First-principles data

- monoclinic copper nickel oxide (Cu4NiO5) (C2, monoclinic): DFT-r2SCAN magnetic moment 0.00 μB per formula unit
- BaRh2B2 (I4/mmm): r²SCAN+rVV10 net magnetic moment 0.00 μB per formula unit